C9H13NO3 [P21] / r2SCAN+rVV10 / electron occupation of the 2p subshell per nitrogen atom 3.4 / centre of gravity of the occupied N 2p states with respect to the top of the valence band -7.84 eV
C12H44Cl6N6O4 [P-1] / r2SCAN+rVV10 / electron occupation of the 2p subshell per nitrogen atom 3.6 / centre of gravity of the occupied N 2p states with respect to the top of the valence band -7.05 eV / electron occupation of the 3p subshell per chlorine atom 5.7 / centre of gravity of the occupied Cl 3p states with respect to the top of the valence band -0.52 eV
Ni4Sb3Se5 [R3] / r2SCAN / electron occupation of the 3d subshell per nickel atom 8.8 / E_F-referenced center of mass of the occupied Ni 3d partial DOS -2.37 eV / electron occupation of the 5s subshell per antimony atom 1.8 / E_F-referenced center of mass of the occupied Sb 5s partial DOS -9.50 eV / electron occupation of the 5p subshell per antimony atom 3.0 / E_F-referenced center of mass of the occupied Sb 5p partial DOS -3.87 eV
CuSb6O8(SO4)2 [P-1] / r2SCAN+rVV10 / electron occupation of the 2p subshell per oxygen atom 5.0 / centre of gravity of the occupied O 2p states with respect to the top of the valence band -3.51 eV / electron occupation of the 3p subshell per sulfur atom 1.2 / centre of gravity of the occupied S 3p states with respect to the top of the valence band -6.59 eV